DFT results

r²SCAN predicts that the (0001) surface of ZnWN2 (P63/mmc) has a surface ionization energy of 4.38 eV. r²SCAN gives the (01-12) surface of geikielite (MgTiO3) (R-3) (ending in O over O and MgTi, from the bulk band edges) a surface ionization energy of 6.89 eV. DFT-LDA predicts that a trigonal Sn2CaTe3(10-10) slab (P-3m1) (15.4 Å film) has a surface ionization energy of 5.03 eV. HSE predicts that a monoclinic CoC2O4·2H2O(20-1) slab (outermost layer 2 H, subsurface O, from the bulk band edges) has a surface ionization energy of 6.13 eV. r²SCAN gives a rhombohedral AlZnAsS(11-20) slab (R3m) (outermost layer AlZnAsS, subsurface AlZnAsS, from the bulk band edges) a surface ionization energy of 5.62 eV. HSE predicts that a chalcopyrite GaAgS2(101) slab (I-42d) (outermost layer S, subsurface Ga, from the bulk band edges) has a surface ionization energy of 6.59 eV. r²SCAN gives a tetragonal ZnCdS2(100) slab (P-4m2) (outermost layer CdS, subsurface ZnS, from the bulk band edges) a surface ionization energy of 6.10 eV. HSE predicts that the (001) surface of NaHF2 (Pnnm) (ending in NaHF2 over NaHF2, from the bulk band edges) has a surface ionization energy of 9.80 eV. r²SCAN predicts that a CdGeP2 chalcopyrite(110) slab has a surface ionization energy of 5.60 eV. HSE gives a rhombohedral TlKI2(11-20) slab (R-3m) (7.4 Å film) a surface ionization energy of 5.53 eV. r²SCAN predicts that a rhombohedral ErNaSe2(10-11) slab (R-3m) (outermost layer a half layer of Na, subsurface Se, from the bulk band edges) (remark: 4f levels left out) has a surface ionization energy of 5.21 eV. r²SCAN predicts that the (010) surface of sanmartinite (WZnO4) has a surface ionization energy of 7.46 eV. r²SCAN predicts that the (100) surface of Ca2Mg5Si8O22F2 (C2/m) (ending in 2 O over 5 O, 4 Si and 4 O, from the bulk band edges) has a surface ionization energy of 9.47 eV. r²SCAN predicts that an orthorhombic SnTi3O8(010) slab (Immm) (outermost layer 2 O, subsurface Ti3SnO4, from the bulk band edges) has a surface ionization energy of 7.79 eV. r2SCAN+rVV10 predicts that a tetragonal ZnCd2MgSe4(110) slab (I-4) (outermost layer CdZnSe2, subsurface Se, from the bulk band edges) has a surface ionization energy of 6.26 eV. TASK gives a tetragonal Al4GaN5(100) slab (I-4) (7.0 Å film) a surface ionization energy of 5.70 eV.